First-principles data

1. monoclinic potassium cadmium manganese bromide KCdMnBr5 (C2/c): r2SCAN+U+rVV10 dNN(Mn–Br) 2.50 angstrom, dNN(Cd–Br) 2.66 angstrom, dNN(K–Br) 3.23 angstrom
2. orthorhombic Al3NP2 (Imm2): PET-OMAD-S (machine-learned potential) Debye temperature derived from elastic moduli 585.4 K